At the DFT-r2SCAN level, the La-Mg-Ga compound La4MgGa (Pm) shows a magnetisation μ0M of 0.041 T and a spin polarisation P(EF) of 0.0 %.

At the DFT-r2SCAN level, the strontium bismuth ruthenium oxide SrBi3Ru4O14 (C2) shows a magnetisation μ0M of 0.028 T and a spin polarisation P(EF) of 14 %.

According to r²SCAN+U, AmV2(P2O7)2 (P-1) has a magnetisation μ0M of 0.50 T and a spin polarisation P(EF) of 100 %.

According to DFT-r2SCAN, the Co-Al compound Co24Al5 (I-43m) has a magnetisation μ0M of 1.46 T and a spin polarisation P(EF) of -61 %.

According to DFT-r2SCAN, the Y-Ir-Pb compound Y5Ir2Pb (I4/mcm) has a magnetisation μ0M of 0.023 T and a spin polarisation P(EF) of 6 %.

According to DFT-r2SCAN, Na3MnSc2S6 (C2/m) has a magnetisation μ0M of 0.20 T and a spin polarisation P(EF) of 100 %.

According to DFT-r2SCAN, La2Ni3Al5 (Ibam) has a magnetisation μ0M of 0.010 T and a spin polarisation P(EF) of -2 %.

At the r²SCAN+U level, the rubidium sodium uranium bromide Rb2NaUBr6 (P21/c) shows a magnetisation μ0M of 0.096 T.

According to DFT-r2SCAN, SrPu(BO3)2 (R-3) has a magnetisation μ0M of 0.35 T.

At the DFT-r2SCAN level, PbV4Se8 (C2/m) shows a magnetisation μ0M of 0.22 T and a spin polarisation P(EF) of 97 %.

At the r²SCAN+U level, the potassium plutonium fluoride KPu2F6 (I4/mmm) shows a magnetisation μ0M of 0.84 T and a spin polarisation P(EF) of 100 %.

According to DFT-r2SCAN, K2PtNp3O12 (R-3m) has a magnetisation μ0M of 0.037 T.